{"compound": "Ga₅Al₂P₅Sb₂", "space_group": "R3m, rhombohedral", "method": "MACE-MPA-0 (machine-learned potential)", "cell volume (hexagonal axes) [Å³]": 972.6, "number of formula units Z": 3}
{"compound": "TiZrMoIr", "space_group": "F4̄3m, cubic", "method": "LDA", "cell volume [Å³]": 252.7, "number of atoms in the cell": 16, "volume per atom [Å³]": 15.79}
{"compound": "TlNbF₈", "space_group": "Amm2, orthorhombic", "method": "WC", "cell volume [Å³]": 280.1, "number of formula units Z": 2, "volume per atom [Å³]": 14.01}
{"compound": "Ga₃AlPAs₃", "space_group": "P3m1, trigonal", "method": "r2SCAN+D4", "cell volume [Å³]": 175.1, "number of formula units Z": 1, "volume per atom [Å³]": 21.89}
{"compound": "CdSb", "space_group": "Pbca, orthorhombic", "method": "PBEsol", "cell volume [Å³]": 454.8, "number of atoms in the cell": 16}
{"compound": "Tl₃GaP₄", "space_group": "Pm, monoclinic", "method": "r2SCAN", "cell volume (Z = 1) [Å³]": 204.5}
{"compound": "As", "space_group": "Pm-3m", "method": "AM05", "cell volume [Å³]": 19.45, "number of atoms in the cell": 1}
{"compound": "Ra₂LaBiO₆", "space_group": "R3̄, rhombohedral", "method": "SOGGA", "cell volume (hexagonal axes) [Å³]": 514.7, "number of formula units Z": 3}
{"compound": "FeCo₃Mn₄", "space_group": "Im3̄m, cubic", "method": "PBEsol", "cell volume [Å³]": 175.6, "number of atoms in the cell": 16}
{"compound": "Ag2Cu2Cd2SnGeSe8", "space_group": "C2", "method": "PBEsol", "cell volume [Å³]": 795.9, "number of formula units Z": 2}
{"compound": "Li₂TcO₄", "space_group": "I4̄2d, tetragonal", "method": "r2SCAN", "cell volume [Å³]": 338.8, "number of atoms in the cell": 28}
{"compound": "Ba2LaBiO6", "space_group": "C2/m", "method": "r2SCAN+rVV10", "cell volume [Å³]": 337.2, "number of formula units Z": 2}
{"compound": "KTlGe₂H₆", "space_group": "Pm, monoclinic", "method": "PBEsol", "cell volume [Å³]": 158.6, "number of atoms in the cell": 10, "volume per atom [Å³]": 15.86}
{"compound": "LaPTe", "space_group": "Pnma, orthorhombic", "method": "PBEsol", "cell volume (Z = 4) [Å³]": 314.9}
{"compound": "SbAsO₄", "space_group": "P2₁/c, monoclinic", "method": "r2SCAN", "cell volume (Z = 4) [Å³]": 334.8}
{"compound": "CaAuSi", "space_group": "P4/nmm, tetragonal", "method": "LDA", "cell volume (6 atoms) [Å³]": 123.5, "volume per atom [Å³]": 20.59}